Task: estimate the the study of adsorption in BEEF-vdW (on RPBE's structures) result for the (0 0 1) surface of Co3Cs2S4 [#72].
Answer: standard deviation of the hydrogen adsorption energy over the BEEF-vdW ensemble 0.27 eV